| Crystal | System | Method | κ$_{l}$,avg (HSE06, T = 300 K) [W m⁻¹ K⁻¹] | κ$_{L}$ along the lowest-κ direction at 300 K (HSE06, BTE) [W m⁻¹ K⁻¹] | Lattice thermal conductivity anisotropy ratio κ$_{max}$/κ$_{min}$ at 300 K (BTE, HSE06) | Mean relative phonon linewidth at 300 K (BTE, HSE06) [%] | Relative coherence contribution to the lattice thermal conductivity at 300 K (BTE, HSE06) [%] | observed |
|---|---|---|---|---|---|---|---|---|
| 15R-ZnS | temperature: 300 | Boltzmann equation in the hybrid HSE06 | 29.9 | 29.64 | 1.01 | 1.91 | 0.65 | ZnS (phase not stated): thermal conductivity = 27 W/(m K) (grade ZnS(m)) |